## LaAg3In2 [Cmmm]
r²SCAN results
field gradient Vzz (La): 4.25 ×10²¹ V/m²
field gradient's asymmetry (La): 0.32
quadrupole coupling size (La): 21.1 MHz
highest NQR line (La): 4.49 MHz
field gradient Vzz (In): 5.03 ×10²¹ V/m²
field gradient's asymmetry (In): 0.18

## InTeSe3 [P21/m, no. 11]
r2SCAN+rVV10 results
field gradient Vzz (In): 2.52 ×10²¹ V/m²
field gradient's asymmetry (In): 0.25
quadrupole coupling size (In): 47.0 MHz
highest NQR line (In): 7.80 MHz
field gradient Vzz (Te): -57.7 ×10²¹ V/m²
field gradient's asymmetry (Te): 0.03

## Zr2TaFe8Al [R3m, no. 160]
r²SCAN results
field gradient Vzz (Ta): -2.42 ×10²¹ V/m²
field gradient's asymmetry (Ta): 0.00
quadrupole coupling size (Ta): 185 MHz
highest NQR line (Ta): 39.7 MHz
field gradient Vzz (Al): 0.03 ×10²¹ V/m²

## RhPt6Ge [Fmmm, no. 69]
r²SCAN results
field gradient Vzz (Rh): 6.68 ×10²¹ V/m²
field gradient's asymmetry (Rh): 0.28
field gradient Vzz (Ge): 4.48 ×10²¹ V/m²
field gradient's asymmetry (Ge): 0.21
quadrupole coupling size (Ge): 21.2 MHz
highest NQR line (Ge): 3.52 MHz

## Sc2Ti2CBi2 [I4/mmm]
r²SCAN results
field gradient Vzz (Sc): -4.73 ×10²¹ V/m²
field gradient's asymmetry (Sc): 0.01
quadrupole coupling size (Sc): 25.2 MHz
highest NQR line (Sc): 5.40 MHz
field gradient Vzz (Ti): -10.4 ×10²¹ V/m²
field gradient's asymmetry (Ti): 0.22

## Mg6Pt5Ag [P2/m, no. 10]
r²SCAN results
field gradient Vzz (Ag): 7.95 ×10²¹ V/m²
field gradient's asymmetry (Ag): 0.48

## CsNbMoO6 [P3, no. 143]
r²SCAN results
field gradient Vzz (Cs): -7.94 ×10²¹ V/m²
field gradient's asymmetry (Cs): 0.00
quadrupole coupling size (Cs): 0.659 MHz
highest NQR line (Cs): 0.141 MHz
field gradient Vzz (Nb): 4.53 ×10²¹ V/m²
field gradient's asymmetry (Nb): 0.00

## CaLa3Al8 [P3m1, no. 156]
r²SCAN results
field gradient Vzz (Ca): 0.06 ×10²¹ V/m²
field gradient's asymmetry (Ca): 0.00
quadrupole coupling size (Ca): 0.061 MHz
highest NQR line (Ca): 0.013 MHz

## LaMg2Al9 [R-3m, no. 166]
r²SCAN results
field gradient Vzz (La): 3.47 ×10²¹ V/m²
field gradient's asymmetry (La): 0.00
quadrupole coupling size (La): 17.3 MHz
highest NQR line (La): 3.71 MHz
field gradient Vzz (Mg): -0.23 ×10²¹ V/m²
field gradient's asymmetry (Mg): 0.00

## CaZnSbH [P3m1, no. 156]
r²SCAN results
field gradient Vzz (Ca): 1.03 ×10²¹ V/m²
field gradient's asymmetry (Ca): 0.00
quadrupole coupling size (Ca): 1.02 MHz
highest NQR line (Ca): 0.218 MHz
field gradient Vzz (Zn): -1.89 ×10²¹ V/m²
field gradient's asymmetry (Zn): 0.00

## Ba2Mo2N5 [C2/m, no. 12]
r²SCAN results
field gradient Vzz (Ba): -10.8 ×10²¹ V/m²
field gradient's asymmetry (Ba): 0.67
quadrupole coupling size (Ba): 61.7 MHz
highest NQR line (Ba): 33.0 MHz
field gradient Vzz (Mo): 13.3 ×10²¹ V/m²
field gradient's asymmetry (Mo): 0.34

## Zr2PtGa2 [P4/mbm, no. 127]
r²SCAN results
field gradient Vzz (Zr): -5.69 ×10²¹ V/m²
field gradient's asymmetry (Zr): 0.40
quadrupole coupling size (Zr): 24.2 MHz
highest NQR line (Zr): 7.05 MHz
field gradient Vzz (Ga): 3.11 ×10²¹ V/m²
field gradient's asymmetry (Ga): 0.89

## Co2Ni5Pd2 [C2/m, no. 12]
r²SCAN results
field gradient Vzz (Co): 3.34 ×10²¹ V/m²
field gradient's asymmetry (Co): 0.03
quadrupole coupling size (Co): 33.9 MHz
highest NQR line (Co): 7.27 MHz
field gradient Vzz (Pd): -0.94 ×10²¹ V/m²
field gradient's asymmetry (Pd): 0.57

## KSr2AcS4 [P2/m, no. 10]
r2SCAN+rVV10 results
field gradient Vzz (K): -0.32 ×10²¹ V/m²
field gradient's asymmetry (K): 0.15
quadrupole coupling size (K): 0.461 MHz
highest NQR line (K): 0.232 MHz
field gradient Vzz (Ac): -14.1 ×10²¹ V/m²
field gradient's asymmetry (Ac): 0.22

## NiTeSe [Pmn21, no. 31]
r²SCAN results
field gradient Vzz (Se): 31.8 ×10²¹ V/m²
field gradient's asymmetry (Se): 0.21

## Sc6CuIn5 [Cmmm]
r²SCAN results
field gradient Vzz (Cu): -0.49 ×10²¹ V/m²
field gradient's asymmetry (Cu): 0.23
quadrupole coupling size (Cu): 2.62 MHz
highest NQR line (Cu): 1.32 MHz

## FeNi2Ir [P4/mmm]
r²SCAN results
field gradient Vzz (Fe): 3.39 ×10²¹ V/m²
field gradient's asymmetry (Fe): 0.00
field gradient Vzz (Ni): -2.79 ×10²¹ V/m²
field gradient's asymmetry (Ni): 0.72
quadrupole coupling size (Ni): 10.9 MHz
highest NQR line (Ni): 5.91 MHz

## Na3CeTh2Te6 [C2/m]
r2SCAN+rVV10 results
field gradient Vzz (Th): -2.48 ×10²¹ V/m²
field gradient's asymmetry (Th): 0.02
quadrupole coupling size (Th): 186 MHz
highest NQR line (Th): 55.9 MHz

## La2Pt3AlSi4 [P-4m2, no. 115]
r²SCAN results
field gradient Vzz (La): 5.46 ×10²¹ V/m²
field gradient's asymmetry (La): 0.55
quadrupole coupling size (La): 27.2 MHz
highest NQR line (La): 5.64 MHz
field gradient Vzz (Al): -2.32 ×10²¹ V/m²
field gradient's asymmetry (Al): 0.00

## VRhGe [P4/nmm, no. 129]
r²SCAN results
field gradient Vzz (V): 0.53 ×10²¹ V/m²
field gradient's asymmetry (V): 0.00
quadrupole coupling size (V): 0.668 MHz
highest NQR line (V): 0.143 MHz
field gradient Vzz (Rh): -4.11 ×10²¹ V/m²
field gradient's asymmetry (Rh): 0.00

## Sr2ZnRhO5 [Cmc21]
r²SCAN results
field gradient Vzz (Zn): 15.0 ×10²¹ V/m²
field gradient's asymmetry (Zn): 0.13
quadrupole coupling size (Zn): 44.2 MHz
highest NQR line (Zn): 13.2 MHz
field gradient Vzz (Rh): 8.63 ×10²¹ V/m²
field gradient's asymmetry (Rh): 0.99

## RhPtGe2 [P21/m, no. 11]
r²SCAN results
field gradient Vzz (Rh): 3.68 ×10²¹ V/m²
field gradient's asymmetry (Rh): 0.91

## ScTeSe [Cmcm, no. 63]
r2SCAN+rVV10 results
field gradient Vzz (Se): 2.88 ×10²¹ V/m²
field gradient's asymmetry (Se): 0.13

## PdPt8In2 [Immm, no. 71]
r²SCAN results
field gradient Vzz (Pd): -1.22 ×10²¹ V/m²
quadrupole coupling size (Pd): 19.4 MHz
highest NQR line (Pd): 5.79 MHz
field gradient Vzz (In): -7.51 ×10²¹ V/m²
field gradient's asymmetry (In): 0.03

## TlCd2InBr6 [C2/c]
r2SCAN+rVV10 results
field gradient Vzz (Tl): 4.81 ×10²¹ V/m²
field gradient's asymmetry (Tl): 0.52
field gradient Vzz (Cd): -8.54 ×10²¹ V/m²
field gradient's asymmetry (Cd): 0.59
field gradient Vzz (In): -2.03 ×10²¹ V/m²
field gradient's asymmetry (In): 0.08

## TiIn [Pnma, no. 62]
r²SCAN results
field gradient Vzz (Ti): -1.03 ×10²¹ V/m²
field gradient's asymmetry (Ti): 0.97
quadrupole coupling size (Ti): 6.16 MHz
highest NQR line (Ti): 1.18 MHz
field gradient Vzz (In): 9.43 ×10²¹ V/m²
field gradient's asymmetry (In): 0.68

## Cu4AgAu7 [P-1, no. 2]
r²SCAN results
field gradient Vzz (Ag): 2.86 ×10²¹ V/m²
field gradient's asymmetry (Ag): 0.41

## AgTaO3 [R-3c, no. 167]
r²SCAN results
field gradient Vzz (O): -1.27 ×10²¹ V/m²
field gradient's asymmetry (O): 0.86
quadrupole coupling size (O): 0.789 MHz
highest NQR line (O): 0.214 MHz

## FrNiO2 [C2/m, no. 12]
r2SCAN+U results
field gradient Vzz (Fr): 17.6 ×10²¹ V/m²
field gradient's asymmetry (Fr): 0.49
field gradient Vzz (Ni): -11.7 ×10²¹ V/m²
field gradient's asymmetry (Ni): 0.53
quadrupole coupling size (Ni): 45.8 MHz
highest NQR line (Ni): 24.0 MHz

## NiPSe [Pmn21, no. 31]
r²SCAN results
field gradient Vzz (Se): -18.1 ×10²¹ V/m²
field gradient's asymmetry (Se): 0.86

## Ag3Mg2F7 [I4/mmm, no. 139]
r²SCAN results
field gradient Vzz (Mg): 0.134 ×10²¹ V/m²
field gradient's asymmetry (Mg): 0.00
quadrupole coupling size (Mg): 0.644 MHz
highest NQR line (Mg): 0.193 MHz

## C22H14O [P-1, no. 2]
r2SCAN+rVV10 results
field gradient Vzz (O): 15.0 ×10²¹ V/m²
field gradient's asymmetry (O): 0.57
quadrupole coupling size (O): 9.29 MHz
highest NQR line (O): 2.64 MHz